Calculated properties

We ran HSE06 hybrid DFT on Gd on Ag's site in AgIn3P2Se2 [P-4m2] (remark: further charges may be stable; 4f levels left out) and found that its transition level above valence band (+2/+1) is 0.90 eV, its transition level below conduction band (+2/+1) is 0.04 eV, its transition level above valence band (+1/0) is 0.93 eV and its transition level below conduction band (+1/0) is 0.01 eV.